| Formula | Symmetry | Theory | Result |
|---|---|---|---|
| CrSeI | Cmcm | r2SCAN+rVV10 | principal component of the electric field gradient at the chromium site 1.87 ×10²¹ V/m²; Cr quadrupolar asymmetry parameter ηQ 0.55; magnitude of e²qQ/h at the Cr site 6.79 MHz; max. NQR freq. (Cr) 3.56 MHz; principal component of the electric field gradient at the selenium site -3.97 ×10²¹ V/m²; Se quadrupolar asymmetry parameter ηQ 0.92 |
| FrNiCoF6 | Imma | r2SCAN+U | principal component of the electric field gradient at the cobalt site 21.5 ×10²¹ V/m²; Co quadrupolar asymmetry parameter ηQ 0.37; magnitude of e²qQ/h at the Co site 218 MHz; max. NQR freq. (Co) 46.1 MHz |
| Bi2 Pd9 Zr1 | P4/mmm, #123 | DFT-r2SCAN | principal component of the electric field gradient at the zirconium site 1.32 ×10²¹ V/m²; Zr quadrupolar asymmetry parameter ηQ 0.00; magnitude of e²qQ/h at the Zr site 5.61 MHz; max. NQR freq. (Zr) 1.68 MHz; principal component of the electric field gradient at the bismuth site 6.09 ×10²¹ V/m²; Bi quadrupolar asymmetry parameter ηQ 0.00 |
| Ba5 O11 Sb2 | C2/c, #15 | DFT-r2SCAN | principal component of the electric field gradient at the antimony site 4.05 ×10²¹ V/m²; Sb quadrupolar asymmetry parameter ηQ 0.34; magnitude of e²qQ/h at the Sb site 53.2 MHz; max. NQR freq. (Sb) 15.6 MHz |